With r2SCAN+rVV10, we obtain for RbK2LiCl4 (Cmcm) a DOS effective mass md* of the conduction band of 0.46 m_e, a Nc at 300 K of 7.9e+18 cm^-3, an energy separation between the two lowest conduction bands of 0.60 eV, an effective mass of holes of 6.7 m_e, a hole density-of-states effective mass of 10 m_e and a hole effective density of states (Nv) at 300 K of 8.1e+20 cm^-3. With r2SCAN+rVV10, we obtain for CsBaAsS4 (Pnma) a DOS effective mass md* of the conduction band of 0.67 m_e, a Nc at 300 K of 1.4e+19 cm^-3, an energy separation between the two lowest conduction bands of 0.19 eV, an effective mass of holes of 1.3 m_e, a hole density-of-states effective mass of 3.0 m_e and a hole effective density of states (Nv) at 300 K of 1.3e+20 cm^-3. With r2SCAN+rVV10, we obtain for Cs4PdAs2S8 (P-1) a DOS effective mass md* of the conduction band of 8.9 m_e, a Nc at 300 K of 6.6e+20 cm^-3, an energy separation between the two lowest conduction bands of 0.13 eV, an effective mass of holes of 5.2 m_e, a hole density-of-states effective mass of 5.0 m_e and a hole effective density of states (Nv) at 300 K of 2.8e+20 cm^-3. Calculations on Li3Rh3GeO8 (R-3m) with r2SCAN yield a DOS effective mass md* of the conduction band of 2.8 m_e, a Nc at 300 K of 1.2e+20 cm^-3, an energy separation between the two lowest conduction bands of 0.33 eV, an effective mass of holes of 3.5 m_e, a hole density-of-states effective mass of 7.5 m_e and a hole effective density of states (Nv) at 300 K of 5.1e+20 cm^-3. Calculations on Cs2KCmCl6 (Fm-3m) with r2SCAN+rVV10 yield a DOS effective mass md* of the conduction band of 19 m_e, a Nc at 300 K of 2.1e+21 cm^-3, an energy offset of the next same-spin conduction band of 0.15 eV, a separation between the spin-up and spin-down conduction band minima of 0.93 eV, an effective mass of holes of 5.3 m_e and a hole density-of-states effective mass of 5.4 m_e. Calculations on NaV3O7 (C2) with r2SCAN+U yield a DOS effective mass md* of the conduction band of 2.5 m_e, a Nc at 300 K of 9.6e+19 cm^-3, an energy offset of the next same-spin conduction band of 0.49 eV, a separation between the spin-up and spin-down conduction band minima of 0.53 eV, an effective mass of holes of 2.9 m_e and a hole density-of-states effective mass of 3.7 m_e. With r2SCAN+rVV10, we obtain for Cs3NaMo2S8 (P-3m1) a DOS effective mass md* of the conduction band of 4.3 m_e, a Nc at 300 K of 2.2e+20 cm^-3, an energy separation between the two lowest conduction bands of 0.07 eV, an effective mass of holes of 1.9 m_e, a hole density-of-states effective mass of 4.7 m_e and a hole effective density of states (Nv) at 300 K of 2.6e+20 cm^-3. With r2SCAN, we obtain for SrYCuSe3 (Cmcm) a DOS effective mass md* of the conduction band of 0.72 m_e, a Nc at 300 K of 1.5e+19 cm^-3, an energy separation between the two lowest conduction bands of 0.37 eV, an effective mass of holes of 0.91 m_e, a hole density-of-states effective mass of 1.2 m_e and a hole effective density of states (Nv) at 300 K of 3.1e+19 cm^-3. Calculations on Cs2CdZn2O4 (C2/m) with r2SCAN yield a DOS effective mass md* of the conduction band of 0.36 m_e, a Nc at 300 K of 5.3e+18 cm^-3, an energy separation between the two lowest conduction bands of 2.15 eV, an effective mass of holes of 2.5 m_e, a hole density-of-states effective mass of 4.8 m_e and a hole effective density of states (Nv) at 300 K of 2.6e+20 cm^-3. Calculations on K3Cr4O12(PO4) (Cc) with r2SCAN yield a DOS effective mass md* of the conduction band of 13 m_e, a Nc at 300 K of 1.2e+21 cm^-3, an energy separation between the two lowest conduction bands of 0.00 eV, a hole density-of-states effective mass of 29 m_e, a hole effective density of states (Nv) at 300 K of 3.9e+21 cm^-3 and an energy spacing of the two uppermost valence bands of 0.00 eV. Calculations on Bi2PdZrO6 (C2) with r2SCAN yield a DOS effective mass md* of the conduction band of 2.5 m_e, a Nc at 300 K of 1e+20 cm^-3, an energy separation between the two lowest conduction bands of 1.44 eV, an effective mass of holes of 1.6 m_e, a hole density-of-states effective mass of 2.6 m_e and a hole effective density of states (Nv) at 300 K of 1.1e+20 cm^-3. Calculations on HfWO4 (Cmmm) with r2SCAN+U yield a DOS effective mass md* of the conduction band of 2.1 m_e, a Nc at 300 K of 7.5e+19 cm^-3, an energy offset of the next same-spin conduction band of 1.38 eV, an effective mass of holes of 1.7 m_e, a hole density-of-states effective mass of 2.5 m_e and a hole effective density of states (Nv) at 300 K of 1e+20 cm^-3. With r2SCAN+rVV10, we obtain for Ba5IrBr5 (C2/m) a DOS effective mass md* of the conduction band of 3.2 m_e, a Nc at 300 K of 1.4e+20 cm^-3, an energy offset of the next same-spin conduction band of 0.01 eV, an effective mass of holes of 1.5 m_e, a hole density-of-states effective mass of 2.5 m_e and a hole effective density of states (Nv) at 300 K of 1e+20 cm^-3. Calculations on Li4Y3AsS8 (R-3m) with r2SCAN yield a DOS effective mass md* of the conduction band of 1.3 m_e, a Nc at 300 K of 3.8e+19 cm^-3, an energy separation between the two lowest conduction bands of 0.49 eV, an effective mass of holes of 0.70 m_e, a hole density-of-states effective mass of 2.1 m_e and a hole effective density of states (Nv) at 300 K of 7.8e+19 cm^-3. Calculations on HgCrTeO6 (C2/c) with r2SCAN yield a DOS effective mass md* of the conduction band of 12 m_e, a Nc at 300 K of 9.9e+20 cm^-3, an energy offset of the next same-spin conduction band of 0.00 eV, an effective mass of holes of 14 m_e, a hole density-of-states effective mass of 9.1 m_e and a hole effective density of states (Nv) at 300 K of 6.9e+20 cm^-3. Calculations on K5NbO5 (C2/c) with r2SCAN yield a DOS effective mass md* of the conduction band of 0.60 m_e, a Nc at 300 K of 1.2e+19 cm^-3, an energy separation between the two lowest conduction bands of 0.77 eV, an effective mass of holes of 20 m_e, a hole density-of-states effective mass of 23 m_e and a hole effective density of states (Nv) at 300 K of 2.8e+21 cm^-3. Calculations on TlBa2MnCl8 (P-1) with r2SCAN+U+rVV10 yield a DOS effective mass md* of the conduction band of 7.6 m_e, a Nc at 300 K of 5.2e+20 cm^-3, an energy offset of the next same-spin conduction band of 3.24 eV, a separation between the spin-up and spin-down conduction band minima of 2.37 eV, an effective mass of holes of 1.8 m_e and a hole density-of-states effective mass of 6.1 m_e. Calculations on Rb2AlH2F3 (Cmmm) with r2SCAN yield a DOS effective mass md* of the conduction band of 1.5 m_e, a Nc at 300 K of 4.7e+19 cm^-3, an energy separation between the two lowest conduction bands of 2.08 eV, an effective mass of holes of 3.2 m_e, a hole density-of-states effective mass of 3.3 m_e and a hole effective density of states (Nv) at 300 K of 1.5e+20 cm^-3. With r2SCAN+rVV10, we obtain for C12H10Cu2N4O8 (P21/c) a DOS effective mass md* of the conduction band of 25 m_e, a Nc at 300 K of 3.2e+21 cm^-3, an energy offset of the next same-spin conduction band of 0.00 eV, an effective mass of holes of 16 m_e, an in-plane hole effective mass m*h,∥ of 10 m_e and a hole density-of-states effective mass of 12 m_e. With r2SCAN, we obtain for LuRu3O9 (P21/m) a DOS effective mass md* of the conduction band of 2.7 m_e, a Nc at 300 K of 1.1e+20 cm^-3, an energy offset of the next same-spin conduction band of 0.00 eV, an effective mass of holes of 5.3 m_e, a hole density-of-states effective mass of 9.3 m_e and a hole effective density of states (Nv) at 300 K of 7.1e+20 cm^-3. With r2SCAN, we obtain for NaMg2AlF8 (Cmmm) a DOS effective mass md* of the conduction band of 0.55 m_e, a Nc at 300 K of 1e+19 cm^-3, an energy separation between the two lowest conduction bands of 3.82 eV, an effective mass of holes of 9.1 m_e, a hole density-of-states effective mass of 18 m_e and a hole effective density of states (Nv) at 300 K of 2e+21 cm^-3. With r2SCAN+rVV10, we obtain for BaSnS2 (P21/m) a DOS effective mass md* of the conduction band of 1.3 m_e, a Nc at 300 K of 3.9e+19 cm^-3, an energy separation between the two lowest conduction bands of 0.18 eV, an effective mass of holes of 0.95 m_e, a hole density-of-states effective mass of 1.9 m_e and a hole effective density of states (Nv) at 300 K of 6.5e+19 cm^-3. With r2SCAN+rVV10, we obtain for CsEuBi (P4/nmm) a DOS effective mass md* of the conduction band of 0.26 m_e, a Nc at 300 K of 3.3e+18 cm^-3, an energy offset of the next same-spin conduction band of 0.01 eV, a separation between the spin-up and spin-down conduction band minima of 0.03 eV, an effective mass of holes of 45 m_e and a hole density-of-states effective mass of 33 m_e. With r2SCAN+U, we obtain for Sr2TiF7 (P21/c) a DOS effective mass md* of the conduction band of 20 m_e, a Nc at 300 K of 2.2e+21 cm^-3, an energy offset of the next same-spin conduction band of 0.00 eV, a separation between the spin-up and spin-down conduction band minima of 0.73 eV, a hole density-of-states effective mass of 19 m_e and a hole effective density of states (Nv) at 300 K of 2e+21 cm^-3.